Computed values

[r²SCANh] monoclinic lutetium tungsten oxide (LuWO4) (space group P2/c, no. 13): magnetic moment = 0.00 μB per formula unit
[r²SCAN+U] tetragonal gallium vanadium oxide (GaV2O4) (space group I4_1/amd, no. 141): net moment per formula unit = 0.00 μB
[r2SCAN] hexagonal iron tungsten selenide (FeW7Se16) (space group P-6m2, no. 187) (remark: the magnetic order is undecided): magnetic moment = 2.00 μB per formula unit
[r2SCAN] LiCu2Au (space group P4/nmm): net moment per formula unit = 0.00 μB
[HSE06] tetragonal barium lutetium oxide (Ba3Lu2O6) (space group I4/mmm, no. 139): net moment per formula unit = 0.00 μB
[r2SCAN] hexagonal Y-Cu-Pb compound YCuPb (space group P6_3mc, no. 186): net moment per formula unit = 0.00 μB
[r²SCAN+U] HgNiMn2O6 (space group R3): magnetic moment = 0.00 μB/formula unit
[PBEsol] tetragonal Mn-Fe-Ni compound MnFe2Ni3 (space group P4/mmm, no. 123) (remark: another spin order may be lower): total magnetic moment per formula unit = 7.74 μB
[r²SCAN+D4] SbSeOF7 (space group P-1): total magnetic moment = 0.00 μB per formula unit
[MS2] orthorhombic bismuth ruthenium iron oxide (Bi2RuFeO6) (space group Pmm2, no. 25) (remark: doubtful; another spin order may be lower): total spin moment = 3.25 μB per formula unit
[optB86b-vdW] trigonal SnReS2Se2 (space group P-3m1, no. 164) (remark: another spin order may be lower): total spin moment = 0.88 μB per formula unit
[PBE] trigonal manganese niobium phosphide (MnNbP2) (space group P-3m1, no. 164) (remark: another spin order may be lower): net moment = 1.98 μB/formula unit
[r2SCAN] Ca2SnIrO6 (space group P21/c): magnetic moment = 0.00 μB per formula unit
[r2SCAN] MgCdO2 (space group I41/amd): total magnetic moment per formula unit = 0.00 μB
[MS2] cubic barium molybdenum tungsten oxide (Ba2MoWO6) (space group Fm-3m, no. 225) (remark: doubtful: the cell isn't fully relaxed): total spin moment = 1.78 μB per formula unit
[r2SCAN] monoclinic magnesium titanium oxide (Mg3TiO4) (space group P2/c, no. 13): magnetic moment = 0.00 μB/formula unit